DFT results

| Formula | Space group | System | Functional | Remark | Result |
|---|---|---|---|---|---|
| amorphous Si–Sb–Se (27 at.% Si, 10 at.% Sb and 63 at.% Se) | - | - | r²SCAN with HSE06's shift | a learned potential made the glass | refractive index at 1550 nm 2.288 |
| Zn2P2S6 (zinc phosphorus trisulfide) | C2/m | - | OFR2 | - | theoretical smallest direct band-gap energy E_g,dir 2.56 eV |
| ordered ZnTe0.5Se0.5 | R3m | Te_i defect | r²SCAN+rVV10 with HSE06 band edges | - | (+/0) CTL above the VBM 0.08 eV; (+/0) CTL below the CBM 1.47 eV |
| BaZnAlSi2 | I-4m2 | - | r²SCAN+SOC | - | near-Fermi-level density of states (DOS, window half-width ≈ 0.2 eV) 0.376 states/eV per atom |